First-principles data

At the r²SCAN+rVV10 and r²SCAN level, Ba3P2S8 (P-3m1, No. 164) shows a directionally averaged high-frequency permittivity of 4.83.

At the DFT (r2SCAN) level, Ba4ZrTi3O12 (R-3m, No. 166) shows a directionally averaged high-frequency permittivity of 4.75.

At the DFT (r2SCAN) level, K3HSe2O8 (C2/c, No. 15) shows a directionally averaged high-frequency permittivity of 2.43.

According to DFT (r2SCAN), AgGaO2 (R3m, No. 160) has a directionally averaged high-frequency permittivity of 5.58.